## Ag₂TiF₆ (silver hexafluorotitanate) (space group P3̄1m, No. 162)
r2SCAN results
remark: has imaginary modes; without LO-TO splitting
highest phonon wavenumber at q = 0 (without LO–TO splitting): 596 cm⁻¹

## MgCr₂F₁₂ (space group P1̄, No. 2)
r2SCAN+U+rVV10 results
elastic stiffness constant C45: -1.9 GPa
elastic stiffness constant C46: -0.9 GPa
elastic stiffness constant C56: -1.6 GPa

## CrIrPt2 (space group P4mm)
r2SCAN results
mean Cr Bader volume: 9.3 Å3
mean Ir Bader volume: 16.1 Å3
mean Pt Bader volume: 16.1 Å3

## Cu₇Ag (space group C2/m, No. 12)
r2SCAN results
elastic stiffness constant C11: 245 GPa
elastic stiffness constant C12: 115 GPa
elastic stiffness constant C13: 96.7 GPa
elastic stiffness constant C22: 237 GPa
elastic stiffness constant C23: 102 GPa
elastic stiffness constant C33: 258 GPa

## SiCl2F3I (space group Cmce)
r2SCAN+D3(BJ) results
D_calc: 2.978 g/cm^3
average distance from each atom to its closest neighbor: 1.960 Å
lattice parameter along the a axis: 6.538 Å
length of lattice vector b: 8.250 Å
lattice parameter c: 23.40 Å
mean bond length between the Si site and its 3 nearest neighbours: 1.556 Å

## Na₃LiTeO₅ (space group P1̄, No. 2)
HSE06 results
theoretical minimum vertical gap between the valence and conduction bands: 4.40 eV
theoretical energy gap including spin-orbit interaction: 4.31 eV
theoretical lowest direct bandgap including spin-orbit interaction: 4.40 eV

## CuAl2-type Ta₂Ni, ε_biax = +3% in the (001) plane, all other strains zero
r2SCAN+SOC results
theoretical band gap: 0.0 eV
measured: unstrained Ta2Ni (C16, I4/mcm): band gap = 0 eV (a metal, no gap)

## Co(0001) deposited on polar orthorhombic hafnia-type ZrO₂(210)
r2SCAN+rVV10 results
remark: this method failed a lab check: a work of adhesion's change between two substrates
reversible work per unit area to separate the interface into two free surfaces: 1.37 J m⁻²
adhesion work (no more than twice the surface energy of the metal): 1.37 J m⁻²
contact angle: 117 degrees
measured: Co on ZrO2: work of adhesion = 0.95 J/m² (liquid metal)

## Sr₅Rh₂ (space group C2/c, No. 15)
r2SCAN results
formation enthalpy: -0.2 eV atom⁻¹

## CuV₅O₁₂ (space group C2, No. 5)
PBEsol+U results
elastic stiffness constant C46: -3.3 GPa

## Ti₄IrPt (space group P4/mmm, No. 123)
MACE-MPA-0 (machine-learned potential) results
formation enthalpy: -0.7 eV atom⁻¹

## Ca6Te2S3Se (space group C2), on the lattice of Sr6Te2S3Se
r2SCAN results
average distance from each atom to its closest neighbor: 3.025 Å
mean bond length between the Ca site and its 6 nearest neighbours: 3.160 Å